Computed values

formula	symmetry	method	result
LaNiO3	R-3c	HSEsol	cell volume (hexagonal axes, Z = 6) 327.0 Å³; volume per atom 10.90 Å³
SrAl2O4	C2	DFT (r2SCAN)	cell volume (28 atoms) 385.8 Å³
InGaBN₃	Cm, No. 8	DFT (PBE)	cell volume 259.1 Å³; number of atoms in the cell 24
ReAlSi	P4/nmm, No. 129	PET-OMAD-S (machine-learned potential)	cell volume (Z = 2) 80.74 Å³
Ag2GaSn	P4/mmm	MACE-MPA-0 (machine-learned potential)	cell volume 81.61 Å³; number of formula units Z 1
LaNbO₄	I4₁/amd, No. 141	MACE-MPA-0 (machine-learned potential)	cell volume (24 atoms) 406.7 Å³
CoBi₃	P2₁/c, No. 14	r2SCAN+rVV10	cell volume (Z = 4) 416.8 Å³
MgIr₂Zn	Fm3̄m, No. 225	DFT (PBEsol)	cell volume 222.9 Å³; number of formula units Z 4; volume per atom 13.93 Å³
Pb₂STe	R3̄m, No. 166	DFT (PBE)	cell volume (hexagonal axes) 377.7 Å³; number of formula units Z 3; volume per atom 31.47 Å³
HfN	P6₃/mmc, No. 194	DFT (PBE)	cell volume (4 atoms) 46.29 Å³
ZrIr	P4/mmm, No. 123	DFT (PBEsol)	cell volume (2 atoms) 34.58 Å³
YInSe₃	R3m, No. 160	r2SCAN+D4	cell volume (hexagonal axes) 433.4 Å³; number of formula units Z 3
HfZr3O8	R-3m	CHGNet 0.3.0 (machine-learned potential)	cell volume (hexagonal axes) 405.4 Å³; number of formula units Z 3; volume per atom 11.26 Å³
GaAl₄As₄Sb	I4̄m2, No. 119	PET-OMat-S (machine-learned potential)	cell volume (20 atoms) 497.3 Å³; volume per atom 24.86 Å³
ThSiTe	I4/mmm, No. 139	r2SCAN+rVV10	cell volume 318.7 Å³; number of formula units Z 4
PdFeZn₂	P4/mmm, No. 123	DFT (PBE)	cell volume 54.67 Å³; number of formula units Z 1; volume per atom 13.67 Å³
Os₂O₅	C2/m, No. 12	PET-OMat-S (machine-learned potential)	cell volume 187.2 Å³; number of formula units Z 2; volume per atom 13.37 Å³
TiMnIrGe	F4̄3m, No. 216	DFT (LDA)	cell volume (16 atoms) 204.7 Å³; volume per atom 12.79 Å³
MgIn2As2Se2S2	P-3m1	r2SCAN+rVV10	cell volume (9 atoms) 224.4 Å³
ZnInHfN₃	Pca2₁, No. 29	DFT (r2SCAN)	cell volume 710.9 Å³; number of atoms in the cell 48; volume per atom 14.81 Å³
Mg₃O₂Se	Cmcm, No. 63	r2SCAN+rVV10	cell volume 1339 Å³; number of formula units Z 16
Fe₃Rh₄	R3̄, No. 148	DFT (r2SCAN)	cell volume (hexagonal axes) 569.5 Å³; number of formula units Z 6
PuZn₂	Fd3̄m, No. 227	SevenNet-0 (machine-learned potential)	cell volume (Z = 8) 459.9 Å³
MnFe2Ru2Ni7	Pmmm	DFT (PBE)	cell volume 140.0 Å³; number of formula units Z 1; volume per atom 11.66 Å³
GdCo₃Pt₂	P6/mmm, No. 191	HISS	cell volume (6 atoms) 102.5 Å³
Sr₂MgAg₃	Cm, No. 8	DFT (r2SCAN)	cell volume (Z = 2) 319.9 Å³
Ti₂Pd₅Ag₄Pb	P4/mmm, No. 123	DFT (r2SCAN)	cell volume 199.3 Å³; number of formula units Z 1
Ga₂BiAs	P4̄m2, No. 115	AM05	cell volume (4 atoms) 108.6 Å³; volume per atom 27.16 Å³
CaC2-type BaC₂	-	DFT (r2SCAN)	cell volume 139.2 Å³; number of formula units Z 2; volume per atom 23.20 Å³
Cr₃WSb₈	P422, No. 89	r2SCAN+rVV10	cell volume (12 atoms) 257.7 Å³; volume per atom 21.47 Å³
Tl₂Cu₃(SeO₃)₆	P1̄, No. 2	r2SCAN+U	cell volume 419.0 Å³; number of atoms in the cell 29; volume per atom 14.45 Å³
Ba₄Ga₈Ge₁₅	I4̄2m, No. 121	DFT (r2SCAN)	cell volume 1236 Å³; number of atoms in the cell 54; volume per atom 22.89 Å³